DFT results

According to r²SCAN+U, a (1 1 -2) slab of CaTiF5 (C2/c) (terminated by F over F and F) has a computed E_g(surface) of 1.20 eV.
At the r²SCAN+U level, a (1 0 0) slab of Th2S3-type Ti2O3 (terminated by O over Ti) shows a computed E_g(surface) of 0.31 eV.
According to r²SCAN+rVV10, a (0 0 1) slab of SnP2O3Cl8 (P-1) (terminated by a half layer of Cl over a half layer of Cl and P) has a computed E_g(surface) of 3.81 eV.
At the DFT-r2SCAN level, the (0001) surface of Cu2O3 (R-3c) (ending in Cu over 3 O) shows a computed E_g(surface) of 0.19 eV.
At the r²SCAN+rVV10 level, the (001) surface of AgCd2AlSe4 (I-42m) (ending in half a plane of Cd over 2 Se) shows a computed E_g(surface) of 1.29 eV.
At the DFT-r2SCAN level, the (100) surface of GeV4S8 (F-43m) (ending in 2 S over 2 S and 2 V) shows a computed E_g(surface) of 0.14 eV.
At the DFT-r2SCAN level, the (110) surface of BaSnGeO5 (C2/c) (ending in O over Ba) shows a computed E_g(surface) of 1.74 eV.
According to r²SCAN+rVV10, a (0 1 0) slab of β-ReCl4 (P2/c) (terminated by 2 Cl over 2 Cl) has a computed E_g(surface) of 1.39 eV.
According to r²SCAN+rVV10, the (10-10) surface of wurtzite CdTe (P63mc) (ending in CdTe over CdTe) has a computed E_g(surface) of 1.23 eV.
At the DFT-r2SCAN level, a (1 0 2) slab of SrCuTeF (P4/nmm) (terminated by CuF over Te) shows a computed E_g(surface) of 1.33 eV.
At the r²SCAN+U level, the (101) surface of ZnMn2O4 (I41/amd) (ending in half a plane of Mn over Zn) shows a computed E_g(surface) of 1.05 eV.
According to r²SCAN+rVV10, a (1 0 2) slab of CsCd4As3 (P4/mmm) (terminated by Cd over Cd and As) has a computed E_g(surface) of 0.61 eV.
According to r²SCAN+rVV10, a (0 0 1) slab of Ge8Se7S (P-1) (terminated by 4 Ge over Se3S) has a computed E_g(surface) of 1.07 eV.
At the r²SCAN+rVV10 level, a (1 0 -1) slab of Cs3AlP2 (P21/c) (terminated by Cs over Cs and 2 Cs) shows a computed E_g(surface) of 0.95 eV.
At the DFT-r2SCAN level, a (0 1 1) slab of BiCuO3 (Pnma) (terminated by a half layer of O over a half layer of Cu, a half layer of O and Bi) shows a computed E_g(surface) of 0.46 eV.
At the r²SCAN+rVV10 level, the (100) surface of CsSbS2 (P21/c) (ending in Cs over S) shows a computed E_g(surface) of 2.15 eV.
According to DFT-r2SCAN, a (1 1 0) slab of Ca3CrN3 (Cmcm) (terminated by Ca over N and Ca) has a computed E_g(surface) of 0.00 eV.
At the DFT-r2SCAN level, a (1 0 1) slab of Rb2Cu2TiS4 (P42/mcm) (terminated by S over S) shows a computed E_g(surface) of 0.39 eV.
At the DFT-r2SCAN level, the (010) surface of marcasite-type RuAs2 (Pnnm) (ending in As over Ru) shows a computed E_g(surface) of 0.24 eV.
According to DFT-r2SCAN, the (0001) surface of CaGa2As2O7 (R32) (ending in half a plane of Ca over 3 O) has a computed E_g(surface) of 3.94 eV.